Calculated properties

| Compound | Symmetry | Method | Result |
|---|---|---|---|
| γ-Li3VO4 | - | r²SCAN | E_above_hull 5 meV per atom; E_coh 5.14 eV per atom; calculated density 2.63 g/cc |
| K2ScUTe4 | P2/m | r²SCAN+rVV10 | E_above_hull 17 meV per atom; E_coh 4.11 eV per atom; calculated density 5.23 g/cc; SOC-corrected formation energy -1.330 eV per atom |
| tetragonal LiPuOSe | No. 129 | r²SCAN | E_above_hull 2 meV per atom; E_coh 4.98 eV per atom; calculated density 8.05 g/cc; SOC-corrected formation energy -2.423 eV per atom |
| triclinic C16H20CoN14S2 | No. 2 | r²SCAN+rVV10 | E_above_hull 216 meV per atom; E_coh 4.70 eV per atom; calculated density 1.64 g/cc |
| ZnZrF6 | Fm-3m | r²SCAN | E_above_hull 19 meV per atom; E_coh 5.04 eV per atom; calculated density 3.44 g/cc |
| triclinic La3(BO3)S3 | No. 2 | r²SCAN | E_above_hull 0.0 meV per atom; E_coh 6.47 eV per atom; calculated density 4.94 g/cc |
| triclinic Mn3(P2O7)2 | No. 2 | r²SCAN+U | E_above_hull 60 meV per atom; calculated density 3.10 g/cc |
| monoclinic PbSnI4 | No. 12 | r²SCAN+rVV10 | E_above_hull 0.0 meV per atom; E_coh 2.69 eV per atom; calculated density 5.56 g/cc; SOC-corrected formation energy -0.574 eV per atom |
| monoclinic LiTl2TaS4 | No. 5 | r²SCAN+rVV10 | E_above_hull 52 meV per atom; E_coh 4.31 eV per atom; calculated density 5.78 g/cc; SOC-corrected formation energy -0.898 eV per atom |
| monoclinic Na3LiPu2S6 | No. 12 | r²SCAN | E_above_hull 2 meV per atom; E_coh 4.11 eV per atom; calculated density 4.69 g/cc; SOC-corrected formation energy -1.703 eV per atom |
| orthorhombic C6H4N2O7U | No. 19 | r²SCAN+rVV10 | E_above_hull 167 meV per atom; E_coh 5.62 eV per atom; calculated density 3.37 g/cc; SOC-corrected formation energy -1.064 eV per atom |
| tetragonal GdCuOS | No. 129 | r²SCAN | E_above_hull 17 meV per atom; E_coh 5.63 eV per atom; calculated density 7.22 g/cc |